According to r2SCAN, Au2 Pd8 Se1 (#44) has a N(EF) including spin-orbit coupling of 0.48 per eV per atom.